* C3 Hf2 N1 Ti2 (R-3m, rhombohedral): MACE-MPA-0 (machine-learned potential) cell volume V (hexagonal axes) 271.6 Å³, number of atoms in the cell 24
* Nb1 Si6 Ti1 V1 (P2, monoclinic): DFT (PBEsol) cell volume V (Z = 1) 122.2 Å³
* In2AlAs2Sb (Imm2): revPBE cell volume V 368.1 Å³, number of formula units Z 2
* Hf1 N1 V2 (P4/nmm, tetragonal): DFT (PBEsol) cell volume V (8 atoms) 100.0 Å³, volume per atom 12.51 Å³
* In3P2Sb (Pmm2): PET-OMat-S (machine-learned potential) cell volume V 354.8 Å³, number of atoms in the cell 12
* Ge1 Ru1 Sc1 (P-62m, hexagonal): r²SCAN+rVV10 cell volume V 143.6 Å³, number of formula units Z 3, volume per atom 15.96 Å³
* L10 NiFe (P4/mmm): DFT (r2SCAN) cell volume V (2 atoms) 22.30 Å³, volume per atom 11.15 Å³
* Bi13Sb2 (P-3m1): r²SCAN+rVV10 cell volume V (15 atoms) 510.3 Å³
* Hf1 Si8 Ti2 Zr1 (Cm, monoclinic): DFT (r2SCAN) cell volume V 368.5 Å³, number of formula units Z 2, volume per atom 15.35 Å³
* Ge2 Hg1 Ni1 Y1 (I-4m2, tetragonal): hybrid DFT (HSE06) cell volume V 185.3 Å³, number of atoms in the cell 10
* Y2AsTe2S (P-3m1): DFT (r2SCAN) cell volume V 153.6 Å³, number of atoms in the cell 6
* C2 P1 S3 Y6 (C2/m, monoclinic): DFT (PBEsol) cell volume V 464.4 Å³, number of atoms in the cell 24
* Al4 La1 Nb2 (I4/mmm, tetragonal): DFT (PBEsol) cell volume V (Z = 2) 264.5 Å³, volume per atom 18.89 Å³
* Cd1 Te2 Zn1 (P3m1, trigonal): DFT (PBEsol) cell volume V (4 atoms) 124.0 Å³, volume per atom 31.01 Å³
* Pt3 Sc2 Si2 (Pbam, orthorhombic): PET-MAD-S 1.6 (machine-learned potential) cell volume V (Z = 2) 225.6 Å³, volume per atom 16.11 Å³
* O6 Pb1 Sr1 Ti2 (P4mm, tetragonal): PET-OMAD-S+D3(BJ) (machine-learned potential) cell volume V (10 atoms) 117.1 Å³
* CuAu-ordered InGaSb2 (P-4m2): DFT (PBE) cell volume V (4 atoms) 132.7 Å³
* C5 Hf1 Nb2 Si2 (R3m, rhombohedral): r²SCAN-L cell volume V (hexagonal axes, 30 atoms) 391.5 Å³, volume per atom 13.05 Å³
* Hg1 Se2 Sn1 (P-4m2, tetragonal): MS2 cell volume V (Z = 1) 132.9 Å³, volume per atom 33.22 Å³
* La1 Nb2 O7 Rb2 (Cmcm, orthorhombic): DFT (r2SCAN) cell volume V (48 atoms) 728.2 Å³, volume per atom 15.17 Å³
* KBiO2 (R-3m): r²SCAN+D3(BJ) cell volume V (hexagonal axes) 205.7 Å³, number of atoms in the cell 12
* Ag1 Co1 Sc1 Zn1 (Imm2, orthorhombic): DFT (PBEsol) cell volume V (Z = 2) 119.1 Å³
* H8 N2 S2 Si4 (C2/c, monoclinic): rVV10 cell volume V 881.6 Å³, number of formula units Z 4
* Co1 Ga1 U1 (P-62m, hexagonal): DFT (r2SCAN) cell volume V (9 atoms) 149.7 Å³, volume per atom 16.63 Å³